## Sr2In2O5 (strontium indium oxide) in Pnma
r²SCAN results
hydrogenic donor ionization energy ED: 37.5 meV
effective Bohr radius of a hydrogenic donor: 15.0 Å
static relative permittivity εr screening a point charge: 12.7